Computed values

Within r²SCAN, Ir8Mo in I4/mmm, No. 139 is found to have a unit cell volume (18 atoms) of 257.5 Å³. Within LAK, MoTaCN in P31m is found to have a cell volume V (Z = 3) of 139.0 Å³.